Computed values

When KRbS [Pnma] (at 300 kelvin) is calculated with r2SCAN+rVV10, the median mean free path (MFP) of heat-conducting phonons is 12 nm, the median velocity of the phonons responsible for heat conduction is 1.7 km s⁻¹ and the median relaxation time of heat-carrying phonons is 6.4 ps.